Simulation summary

InSc3O in Imma; DFT (r2SCAN); unit cell volume: 358.4 Å³; number of formula units Z: 4
La5Si4 in P41212; DFT (r2SCAN); cell volume V: 1021 Å³; number of formula units Z: 4
CuSeF in Pmn21; DFT (r2SCAN); volume of the unit cell: 90.72 Å³; number of atoms in the cell: 6; volume per atom: 15.12 Å³
Cu2CaSi in P6_3/mmc; DFT (r2SCAN); volume of the unit cell: 141.9 Å³; number of atoms in the cell: 8